Computed values

According to GGA-PBEsol, Zr<sub>2</sub>Nb in P6/mmm (remark: without LO-TO splitting) has a highest zone-center phonon of 174 cm-1.

According to GGA-PBEsol, ZnHgBeSe<sub>3</sub> in Imm2 (with the lattice vectors of BeHgZnS<sub>3</sub>) (remark: without LO-TO splitting) has a highest zone-center phonon of 565 cm-1.